[MACE-MPA-0 (machine-learned potential)] As2 Co3 Fe1 La2 N2 in Cm: unit cell volume (20 atoms) = 284.3 Å³
[PET-OMat-S (machine-learned potential)] titanium(II) sulfide in P-6m2: conventional cell volume (2 atoms) = 29.83 Å³
[PET-MAD-S 1.6 (machine-learned potential)] K2Na2Mg3ZnP4 in Fmm2: volume of the unit cell = 1087 Å³, number of formula units Z = 4
[DFT (r2SCAN)] ordered Cd0.375Hg0.625S0.75Se0.25 in P3m1: unit cell volume = 426.3 Å³, number of atoms in the cell = 16
[DFT (r2SCAN)] N3 O1 Ti3 in I-43m: cell volume V (56 atoms) = 596.4 Å³
[rev-vdW-DF2] MoTaSe4 in C2/m: cell volume (Z = 2) = 253.0 Å³
[DFT (LDA)] wurtzite cadmium sulphide in P63mc: volume of the conventional unit cell = 95.40 Å³, number of formula units Z = 2, volume per atom = 23.85 Å³
[DFT (r2SCAN)] ordered Zn1.5Cd0.5GaNO2 in P1: unit cell volume = 148.8 Å³, number of atoms in the cell = 12
[hybrid DFT (HSE06)] ordered Zr4Zn0.5Cd1.5O in P1: unit-cell volume = 265.5 Å³, number of atoms in the cell = 14
[PET-OMat-S (machine-learned potential)] B2 Sc1 W1 in Amm2: conventional cell volume = 91.66 Å³, number of atoms in the cell = 8
[r²SCAN+rVV10] Al6 Ni1 Rh5 in Cmmm: volume of the unit cell = 310.3 Å³, number of atoms in the cell = 24, volume per atom = 12.93 Å³
[rMS-RPBEl] hcp Ta in P63/mmc: unit cell volume = 36.57 Å³, number of atoms in the cell = 2
[DFT (PBEsol)] rock-salt magnesium selenide: volume of the unit cell (Z = 4) = 161.7 Å³, volume per atom = 20.21 Å³
[DFT (r2SCAN)] Ni4In5 in I4/mmm: volume of the unit cell (Z = 2) = 299.2 Å³
[SevenNet-l3i5 (machine-learned potential)] Co2 Ni8 Pt1 in C2/m: unit cell volume (22 atoms) = 247.6 Å³
[DFT (r2SCAN)] C2 N3 Nb5 in R-3m: unit cell volume (hexagonal axes) = 329.4 Å³, number of formula units Z = 3
[r²SCAN+U] Ti5Ge3O16 in P-4m2: cell volume (Z = 1) = 266.2 Å³
[DFT (r2SCAN)] Ca3Mg in P4/mmm: volume of the conventional unit cell = 149.5 Å³, number of atoms in the cell = 4
[r²SCAN+U] Cs4 Ni1 O5 in P-1: volume of the conventional unit cell (20 atoms) = 493.0 Å³, volume per atom = 24.65 Å³
[DFT (r2SCAN)] F6 Pt1 Zn1 in P-31c: cell volume = 194.0 Å³, number of formula units Z = 2, volume per atom = 12.12 Å³
[DFT (r2SCAN)] Ge2 Pt1 Zr1 in P4/nmm: unit cell volume = 139.2 Å³, number of atoms in the cell = 8
[rev-vdW-DF2] Al1 Ga3 Se1 Te3 in Cm (remark: doubtful: it relaxed to a cell whose proportions differ from the given one's by over 8%): cell volume V = 468.8 Å³, number of formula units Z = 2, volume per atom = 29.30 Å³
[DFT (PBEsol)] Hf1 O6 Sn1 Zn2 in R3: volume of the unit cell (hexagonal axes) = 342.6 Å³, number of formula units Z = 3, volume per atom = 11.42 Å³
[MACE-MPA-0 (machine-learned potential)] Cl6 In1 Mg1 Mn1 in P312: unit cell volume (Z = 1) = 228.1 Å³